First-principles data

When Ag₄TeF₂ in I4/mmm, #139 is calculated with DFT-LDA, the unit cell volume is 305.2 Å³ and the number of formula units Z is 2.

We ran rev-vdW-DF2 on NaLaIn2Cl6 in R3 and found that its unit cell volume (hexagonal axes) is 922.2 Å³ and its number of atoms in the cell is 30.

When NbCu₄ in I4/m, #87 is calculated with DFT-LDA, the unit cell volume (10 atoms) is 122.0 Å³ and the volume per atom is 12.20 Å³.

When TiNb₉ in P4/mmm, #123 is calculated with r²SCAN, the unit cell volume is 178.7 Å³, the number of formula units Z is 1 and the volume per atom is 17.87 Å³.

We ran SevenNet-l3i5+D3(BJ) (machine-learned potential) on NaPSe₃ in C2/m, #12 (remark: doubtful: it relaxed to a cell whose proportions differ from the given one's by over 8%) and found that its cell volume is 499.9 Å³ and its number of atoms in the cell is 20.

We ran r2SCAN+rVV10 on Ag2CdP2S6 in C2/c and found that its volume of the unit cell is 942.0 Å³, its number of formula units Z is 4 and its volume per atom is 21.41 Å³.

We ran HSE on cesium tetrafluoromanganate(II) in I4/mmm, #139 (remark: not the ground state) and found that its unit cell volume (14 atoms) is 282.8 Å³.

We ran r²SCAN on cubic lead zirconate in Pm-3m, #221 and found that its volume of the conventional unit cell is 72.05 Å³ and its number of formula units Z is 1.

We ran WC on VNbO4 in Cmmm and found that its unit cell volume (12 atoms) is 129.9 Å³.

When Rb₂TeSe₄ in Cmcm, #63 is calculated with r2SCAN+rVV10, the unit cell volume (28 atoms) is 889.0 Å³.

When SbScSe₂Te in Cm, #8 is calculated with r2SCAN+D3(BJ), the unit-cell volume is 557.8 Å³ and the number of formula units Z is 4.

We ran vdW-DF3-opt2 on Zr2Co2Ni in Immm and found that its unit cell volume (Z = 2) is 147.8 Å³.

When NaLi₂BiBr₆ in R-3, #148 is calculated with HSE, the volume of the conventional unit cell (hexagonal axes, 30 atoms) is 898.0 Å³.

We ran r2SCAN+D3(BJ) on TaNi₂Te₃ in P2₁/m, #11 and found that its conventional cell volume (12 atoms) is 270.5 Å³ and its volume per atom is 22.54 Å³.

When Zn2SnGeAs4 in C2 is calculated with HSE, the volume of the unit cell is 384.0 Å³, the number of formula units Z is 2 and the volume per atom is 24.00 Å³.

We ran GGA-PBE on CeRh₂B₂C in I4/mmm, #139 and found that its cell volume V (Z = 2) is 151.2 Å³.